formula; space group; theory; mean atomic volume [Å^3/atom]
GaYF₆; No. 225; LAK; 17